Computed values

Within hybrid DFT (HSE06), KCaMoCl6 [P-31c, trigonal] is found to have a maximum absolute local magnetic moment on Mo (atomic-sphere integration) of 2.13 μ_B.

Mn3Ta2O8 [I41/a, tetragonal] was studied in hybrid DFT (HSE06), where its maximum absolute local magnetic moment on Mn (atomic-sphere integration) equals 4.31 μ_B.

Li2MnFe(BO3)2 [Cc] was studied in hybrid DFT (HSE06), where its maximum absolute local magnetic moment on Mn (atomic-sphere integration) equals 4.13 μ_B and its maximum absolute local magnetic moment on Fe (atomic-sphere integration) equals 3.37 μ_B.

EuVSi2O7 [C2] was studied in hybrid DFT (HSE06), where its maximum absolute local magnetic moment on Eu (atomic-sphere integration) equals 5.92 μ_B and its maximum absolute local magnetic moment on V (atomic-sphere integration) equals 1.49 μ_B.